* trigonal SnS2 (0001)/cubic SrO (100) heterostructure: r2SCAN+rVV10 with HSE06 band edges barrier height for holes going from SnS2 to SrO -1.25 eV, barrier height for electrons going from SrO to SnS2 -3.75 eV
* Hf2CoZn [P4/mmm]: DFT-r2SCAN formation energy per atom -0.30 eV per atom
* ZnMg3Se4 [P-43m, cubic], missing Mg atom, in the growth limit that most favours this defect: r2SCAN+rVV10 with HSE06 band edges (remark: further charges may be stable) formation energy at the VBM for charge state +4 1.77 eV, formation energy at the VBM for charge state +3 1.12 eV, formation energy at the VBM for charge state +2 1.12 eV, formation energy at the VBM for charge state 0 2.62 eV, formation energy at the VBM for charge state -1 3.31 eV, formation energy at the VBM for charge state -2 5.22 eV
* In2Ag [Fm-3m, cubic]: DFT (LDA) lowest ω_opt(Γ) (< 0 if imaginary) 111.9 cm^-1
* In2Te2Se [Cc], Te on In's site, site 4a at 0.05 0.26 0.51: r2SCAN+rVV10 with HSE06 band edges ZPL position for electron capture by a center of charge 0 0.83 eV, Franck-Condon shift dFC for capture of an electron by a center of charge 0 0.39 eV, average vibrational quantum for electron capture by a centre of charge 0 15 meV, lower bound on the HR factor for electron capture at charge 0 26.0, classical CC-diagram barrier to nonradiative electron trapping by a defect of charge 0 0.12 eV, PL band maximum ħω_max for radiative capture of a CBM electron in charge state 0 0.44 eV
* SnCuLa3Se7 [P6_3, hexagonal], +2% isotropic strain within the (0001) plane: DFT-HSE06 calculated minimum direct band gap 2.467 eV
* Y2CuGe2O8 [Cm]: DFT-r2SCAN distance to the convex hull 9 meV atom⁻¹, atomization energy per atom 5.80 eV per atom, density 5.52 g/cm³
* LaYSi [P4/nmm]: DFT-r2SCAN unscreened plasma energy of the conduction electrons 2.38 eV, lowest-energy plasmon 13.08 eV, solar absorptance of an opaque sample 54 %, luminous transmittance of a 10 nm thick film 23 %, hyperbolic spectral bandwidth Δ(ħω) 0.00 eV, interband ε2 averaged over 800–2500 nm 17
* orthorhombic silver gallium sulfide, native Ga interstitial: DFT-HSE06 (remark: further charges may be stable) (0/1+) thermodynamic transition level above the valence band edge 2.35 eV, (0/1+) thermodynamic transition level below the conduction band edge 0.03 eV
* ScCrNbO6 [P-31c]: r2SCAN+U shifted to the HSE06 gap index of refraction at 589 nm for light polarized perpendicular to the c-axis 2.65, refractive index along the c axis at 589 nm 2.52
* AlScSr2O5 [Ima2, orthorhombic]: DFT-r2SCAN electron polaron coupling constant α 2.53, polaronic binding energy of a conduction electron 163 meV, m*_pol (electron) 0.92 m0, Fröhlich electron-phonon coupling parameter for holes 3.82, polaronic binding energy of a hole 253 meV, mean polar LO phonon energy 62 meV
* Al4GaZn2 [R-3m, rhombohedral]: DFT-r2SCAN unscreened plasma energy of the conduction electrons 10.56 eV, lowest principal unscreened plasma frequency 10.39 eV, lowest-energy plasmon 14.87 eV, localized surface plasmon resonance quality factor −ε1/ε2 at 633 nm 1.4, solar absorptance of an opaque sample 11 %, luminous transmittance of a 10 nm thick film 7 %
* SbSeCl [R-3m], sheet, 2 layers: r2SCAN+D4 effective mass of electrons 0.19 m0
* Al5PtNiLa [Imm2, orthorhombic]: DFT-r2SCAN avg. Bader charge (La) 1.50 e, avg. Bader charge (Ni) -3.52 e, avg. Bader charge (Pt) -4.29 e, avg. Bader charge (Al) 1.26 e
* YSbTe [I4/mmm, tetragonal]: r2SCAN+rVV10 ε2^inter(3 eV) 12, ε2^inter(5 eV) 11
* CdAgLaSb2 [P3m1, trigonal], +3% shear deformation between [11-20] and [1-100]: DFT-r2SCAN lowest ω_opt(Γ) (< 0 if imaginary) 42.05 cm^-1